| Compound | Space group | System | Functional | Remark | Result |
|---|---|---|---|---|---|
| rhombohedral YOF | - | Ga diffusing interstitially, q=+3 | HSE06 hybrid DFT | In r2SCAN a form with the displaced host atom further from the guest, or the host further rearranged, lies up to 0.4 eV below the lowest compact form; In r2SCAN the search met a form with two or more host atoms on other elements' sites, 2.1 eV under the path's top | E_mig within the (0 0 1) plane 1.96 eV |
| C15H10ClN3O5 | P-1 | - | HSE06 hybrid DFT | - | computed energy band gap 2.09 eV |
| Ba2VO(PO4)2 | C2/c | - | r2SCAN+U | - | C11 126 GPa; C12 35.7 GPa; C13 35.7 GPa; C22 91.4 GPa; C23 35.8 GPa; C33 98.4 GPa |
| intermetallic TiFe5 | F-43m | at 5 GPa | PBEsol+DMFT | - | maximum long-time d-shell magnetic moment in the paramagnetic phase 2.415 μ_B; max. d-shell μ_inst 2.708 μ_B |
| intermetallic NbCr2Ni9 | P4/mmm | - | r2SCAN meta-GGA | - | N(EF) 0.55 per eV per atom |
| non-crystalline (ZnO)0.51(SnO2)0.49 | - | - | r2SCAN+rVV10 | a learned potential made the glass | density (d) 6.196 g/cm³; Young's modulus E 123.204 GPa; mean cation coordination number 5.094; average bond length 2.039 angstrom; energy of formation -1.691 eV atom⁻¹ |
| Ru3CuAl2 | P-3m1 | (10-10) surface, 3.6 Å film | r2SCAN+D3(BJ)-ATM | - | work function Φ 4.50 eV |
| intermetallic ZrPt2Ag | P4/mmm | - | DFT (PBEsol) | - | density of states within about 0.2 eV of the Fermi energy 0.285 states/eV per atom; mean magnitude of the group velocity on the Fermi surface 6.678 10⁵ m/s; polycrystalline shear modulus in the Voigt-Reuss-Hill approximation 65.61 GPa; Hill-averaged Young's modulus 176.9 GPa; c11 242.4 GPa; c12 201.4 GPa |
| TaRhP | P-62m | - | r2SCAN meta-GGA | - | position of the reflectivity dip 420 nm; reflectance at the dip 44 % |
| silver magnesium aluminum selenide AgMg2AlSe4 | I-42m | Mg-on-Al antisite | r2SCAN+rVV10 with HSE06 band edges | further charges may be stable | number of unpaired electrons in the 0 charge state 1; number of unpaired electrons in the -1 charge state 0.00 |
| CsZn2(BO3)Cl2 | R32 | at 300 K | r2SCAN meta-GGA | - | 100 × F_cubic/F_harmonic at classical thermal displacements 18 |
| Gd2Hf2O7 | C2/m | - | r2SCAN meta-GGA | - | gadolinium electric field gradient (Vzz) -14.5 ×10²¹ V/m²; electric field gradient asymmetry η at the gadolinium nucleus 0.41; Gd NQCC (absolute value) 444 MHz; highest nuclear quadrupole resonance frequency of gadolinium 228 MHz; hafnium electric field gradient (Vzz) -7.86 ×10²¹ V/m²; electric field gradient asymmetry η at the hafnium nucleus 0.74 |
| Ag2 Al2 Se3 Te1 | C2 | hole transport | HSE06 with spin–orbit coupling | - | peak thermoelectric power factor per relaxation time at 300 K for a thermopower magnitude of 100 μV/K or more 13 ×10¹⁰ W/(m K² s) |
| intermetallic Rh2CrSn | I4/mmm | - | DFT (PBEsol) | - | ħω_p for each spin channel 1.6 eV; N(EF) per spin 0.26 per eV per atom; λe-ph (spin-up and spin-down carriers, each) 0.25; λtr (each spin) 0.28 |
| CsCl-type ScZn | - | - | r2SCAN meta-GGA | - | free-carrier plasma frequency 4.7 eV; root-mean-square Fermi velocity 0.47 ×10⁶ m/s; sum of the spin-up and spin-down DOS at the Fermi energy 0.73 per eV per atom; EPC constant λ 0.32; electron–phonon transport coupling constant λtr 0.42; phonon energy at which the cumulative transport electron-phonon coupling reaches half its total 15 meV |
| B3 Be3 F4 Na1 O9 Sr3 | R3m | hole transport | r2SCAN with spin–orbit coupling | - | thermoelectric power (TEP) at 300 K with doping of 1e+18 per cubic centimetre 594 μV/K; thermoelectric power (TEP) at 300 K with doping of 1e+19 per cubic centimetre 397 μV/K; thermoelectric power (TEP) at 300 K with doping of 1e+20 per cubic centimetre 212 μV/K; thermoelectric power (TEP) at 300 K with doping of 1e+21 per cubic centimetre 81 μV/K |
| intermetallic NbPd4 (100) surface | I4/m | 15.6 Å slab | r2SCAN meta-GGA | - | work function Φ 4.37 eV |
| Gd1 I1 Te1 | Pmmn | - | r2SCAN+rVV10 shifted to the HSE06 gap | - | computed offset of the absorption onset above the band gap 0.34 eV; E_onset (direct absorption, α = 10/μm) 2.75 eV; optical absorption coefficient for vertical transitions at a wavelength of 589 nm 0.00 per μm; theoretical maximum power conversion efficiency of a 0.5 μm thick solar cell from direct absorption 11.4 % |
| intermetallic CaMg5La2 (100) surface | I4/mmm | 7.4 Å slab | r2SCAN meta-GGA | - | density of states within about 0.2 eV of the Fermi energy 1.084 states/eV per atom |
| Ag3Rh(PO4)2 | C2/m | (001) surface, ending in half a plane of Ag over O, from the bulk band edges | HSE06 hybrid DFT | - | VBM depth below vacuum 6.08 eV |
| Ag2 Ge1 S1 Se2 | Imm2 | - | PET-MAD-S 1.6 (machine-learned potential) | - | B0 46 GPa |
| yttrium bismuth oxide Y2Bi2O7 | Cm | - | r2SCAN meta-GGA | - | hole effective mass mh* at 20° to the [101] axis 2.6 m_e; mh* (∥ b) 3.2 m_e; hole effective mass along [10−1] 4.7 m_e |
| C40 NbGe2 (10-10) grown on cubic CaS (100) | - | - | r2SCAN+rVV10 | - | smallest cross-interface atomic separation 2.50 angstrom; dipole potential step across the interface 1.03 eV |
| Cr (110) on Si-ended RuSi (111) (caesium chloride structure) | - | - | r2SCAN+rVV10 | - | work of separation 3.74 J/m2; min(W_sep, 2γ_metal) 3.74 J/m2; Young–Dupré contact angle 79 degrees; metal–substrate distance 1.83 angstrom |